First-principles data

formula; space group; theory; result; experimental value
NaNbSe2; P63/mmc; r2SCAN+rVV10; "theoretical density 5.64 g/cm3; atomization energy per atom 4.53 eV per atom"; -
cubic Zr4C3N; Pm-3m, #221; DFT (PBEsol); "theoretical density 6.883 g/cm3; mean NN distance 2.322 Å; unit-cell parameter a 4.643 Å; average distance d_avg from C to the 6 nearest atoms 2.322 Å; average distance d_avg from N to the 6 nearest atoms 2.322 Å"; -
rhombohedral MgBaS2; R-3m, #166; r2SCAN+rVV10; "theoretical density 3.85 g/cm3; energy above the convex hull of competing phases 144 meV/atom; atomization energy per atom 4.48 eV per atom"; -
cubic PdMg2As; Fm-3m, #225; r2SCAN meta-GGA; "theoretical density 5.52 g/cm3; atomization energy per atom 3.07 eV per atom; total DOS at the Fermi energy 0.353 per eV per atom"; -
orthorhombic Ti2SrBaO6; C2221, #20; r2SCAN meta-GGA; "theoretical density 5.22 g/cm3; atomization energy per atom 6.38 eV per atom"; -
orthorhombic PdBa; Cmcm, #63; DFT (PBEsol); "theoretical density 7.010 g/cm3; mean NN distance 3.020 Å; b lattice parameter 11.55 Å; lattice constant c 4.595 Å; ⟨d⟩ from the Ba site to its 7 NNs 3.275 Å"; -
cubic Co4Cu3NaO12; Im-3, #204; r2SCAN meta-GGA; "theoretical density 6.14 g/cm3; energy above the convex hull of competing phases 35 meV/atom; atomization energy per atom 4.33 eV per atom; total DOS at the Fermi energy 0.49 per eV per atom"; -
rhombohedral W3Ta3Ge2; R32, #155; r2SCAN meta-GGA; "theoretical density 16.05 g/cm3; atomization energy per atom 7.05 eV per atom; total DOS at the Fermi energy 0.32 per eV per atom"; -
orthorhombic Cs2S2; Immm, #71; r2SCAN+rVV10; "theoretical density 3.30 g/cm3; energy above the convex hull of competing phases 12 meV/atom; atomization energy per atom 3.08 eV per atom"; density 3.83 g/cm³
NbB2; P63/mmc; r2SCAN meta-GGA; "theoretical density 6.03 g/cm3; energy above the convex hull of competing phases 496 meV/atom; atomization energy per atom 6.53 eV per atom; total DOS at the Fermi energy 0.48 per eV per atom"; NbB2 (hexagonal, P6/mmm): density 6.97 g/cm³, cohesive energy 7.05 eV per atom (atomization energy from thermochemical data at 298 K)
millerite (NiS); -; r2SCAN meta-GGA; "theoretical density 5.43 g/cm3; atomization energy per atom 4.26 eV per atom; total DOS at the Fermi energy 0.38 per eV per atom"; density 5.5 g/cm³ (millerite, specific gravity), cohesive energy 4.12 eV per atom (millerite)
rhombohedral Zr6BeBr12; R-3, #148; r2SCAN+rVV10; "theoretical density 4.95 g/cm3; energy above the convex hull of competing phases -42 meV/atom; atomization energy per atom 4.52 eV per atom"; -